Computed values

CuAgSb (I4/mmm) by r2SCAN => 3d-projected local density of states at the Fermi level per eV per copper atom 0.12, 4d-projected local density of states at the Fermi level per eV per silver atom 0.063, 5s-projected local density of states at the Fermi level per eV per antimony atom 0.041, 5p-projected local density of states at the Fermi level per eV per antimony atom 0.65
RbPb2F5 (Immm) by r2SCAN => energy above hull (E<sub>hull</sub>) 45 meV/atom, energy of cohesion 3.95 eV atom⁻¹, density 6.61 g/cm3, formation energy E<sub>f</sub> calculated with spin–orbit coupling (SOC) -2.514 eV atom⁻¹
Hg<sub>2</sub>Cr<sub>2</sub>O<sub>8</sub>·H<sub>2</sub>O (C2/c, No. 15) by r2SCAN+rVV10 shifted to the HSE06 gap => threshold energy for direct absorption of 1 per micrometer 3.53 eV, calculated offset of the absorption onset above the band gap 0.08 eV, threshold energy for direct absorption of 10 per micrometer 3.72 eV, direct absorption coefficient at 589 nm 0.00 per μm, ideal solar conversion efficiency of a 0.5 micron thick PV cell without phonon-assisted absorption 1.1 %
CaPdAs (I4<sub>1</sub>md, No. 109) by r2SCAN => interband contribution to ε<sub>2</sub> at 0.5 eV 49, interband contribution to ε<sub>2</sub> at 0.75 eV 15, interband contribution to ε<sub>2</sub> at 1 eV 15, interband contribution to ε<sub>2</sub> at 1.25 eV 6.5, interband contribution to ε<sub>2</sub> at 1.5 eV 10, interband contribution to ε<sub>2</sub> at 2 eV 13
C6H6AgN3O5 (P-1) by r2SCAN+rVV10 => heat of formation -0.35 eV atom⁻¹
Li<sub>3</sub>Hg<sub>2</sub>SbO<sub>6</sub> (C2/m, No. 12) by r2SCAN => volume 11.7 A^3/atom
UCu<sub>2</sub>Ge<sub>2</sub> (I4/mmm, No. 139), (100) slab, 4.0 Å film by PBEsol => workfunction 4.34 eV
Rh<sub>3</sub>Se<sub>4</sub> (P-1, No. 2) by r2SCAN => average volume of rhodium atoms by Bader partitioning 16.0 Å^3, average volume of selenium atoms by Bader partitioning 20.4 Å^3
Hf<sub>3</sub>WAl<sub>8</sub> (R3m, No. 160), Sn<sub>Al</sub> defect (site 2 of 4), 1 in 32 by r2SCAN => electronic density of states near the Fermi level (within about 0.4 eV) 0.477 states/eV per atom
rhombohedral CdCN<sub>2</sub>(01-12) on a tetragonal SnO(001) substrate by r2SCAN+rVV10 with HSE06 band edges => ΔE<sub>v</sub> (film relative to the substrate) -1.03 eV, ΔE<sub>c</sub> (film relative to the substrate) 2.33 eV
AsF3 (Pna21) by HSE06+D3(BJ) => lowest optical-branch frequency at the BZ center (negative for an imaginary mode) 12.77 1/cm
Mg<sub>2</sub>H<sub>2</sub>O<sub>3</sub> (P-3m1, No. 164), -3% uniaxial strain along [11-20], other dimensions held by r2SCAN+D3(BJ) => lowest optical-branch frequency at the BZ center (negative for an imaginary mode) 153.9 1/cm
CaZnNiF6 (P42nm) by r2SCAN+U => average spin moment m<sub>s</sub> per Ni site including the moments it induces 2 μ_B
Rb<sub>3</sub>InSi<sub>5</sub>O<sub>12</sub>(OH)<sub>2</sub> (Cc, No. 9) by r2SCAN => shortest H–O distance 0.97 Å, shortest Si–O distance 1.58 Å, shortest In–O distance 2.14 Å, shortest Rb–O distance 2.84 Å
GeSb<sub>4</sub>S<sub>7</sub> (P2<sub>1</sub>/m, No. 11), S<sub>Ge</sub> defect by r2SCAN+rVV10 with HSE06 band edges (remark: further charges may be stable) => zero-phonon line for electron capture in charge state +2 1.01 eV, classical electron capture barrier for charge state +2 0.01 eV
MgZnTe2 (P3m1) by r2SCAN+rVV10 (remark: without LO-TO splitting) => highest-frequency Γ mode without LO–TO splitting 268 1/cm